Task: estimate the LDA result for GeSb2S2Te2 (R3m).
Answer: unit cell volume (hexagonal axes) 533.4 Å³, number of atoms in the cell 21 and volume per atom 25.40 Å³

Task: estimate the rVV10 result for ZrSn$_2$S$_5$Se (P3m1).
Answer: volume of the conventional unit cell 214.8 Å³ and number of atoms in the cell 9

Q: What does PET-MAD-S 1.6 (machine-learned potential) give for Mg$_5$Se$_2$Te$_3$ (R$\bar{3}$m)?
A: The volume of the conventional unit cell (hexagonal axes, 30 atoms) is 717.1 Å³.

Q: What does PBE give for SnSi3O8 (C2)?
A: The conventional cell volume (24 atoms) is 390.8 Å³.

Q: What does PBEsol give for CdMg$_2$HgS$_3$Se (Amm2)?
A: The cell volume is 393.8 Å³ and the number of formula units Z is 2.

Task: estimate the r²SCAN result for CaMg$_2$Al$_2$Se$_6$ (P1).
Answer: cell volume 309.3 Å³ and number of formula units Z 1

Q: What does PBEsol give for PdNiGe$_2$Si$_2$ (R$\bar{3}$m)?
A: The unit cell volume (hexagonal axes, 18 atoms) is 279.5 Å³.

Q: What does r²SCAN+rVV10 give for GdTe$_3$ (Cmcm)?
A: The cell volume V is 484.8 Å³, the number of atoms in the cell is 16 and the volume per atom is 30.30 Å³.